DFT results

formula	space group	theory	result
cubic Sc$_{2}$PtIn	Fm$\bar{3}$m	DFT (r2SCAN)	cell volume 317.1 Å³; number of atoms in the cell 16
Cd2HgS3	P63mc	DFT (PBEsol)	volume of the unit cell (12 atoms) 299.1 Å³; volume per atom 24.93 Å³
cubic NaAg$_{2}$FeF$_{6}$	Fm$\bar{3}$m	r2SCAN+U	cell volume V (40 atoms) 532.0 Å³
monoclinic CaZnAs	C2/m	PBEsol+D3	volume of the unit cell 256.4 Å³; number of atoms in the cell 12